Q: What does r²SCAN+rVV10 give for BiBa$_2$As (Cmcm, no. 63)?
A: The mean Bader charge (Ba) is 1.25 e, the mean Bader charge (Bi) is -1.05 e and the mean Bader charge (As) is -1.44 e.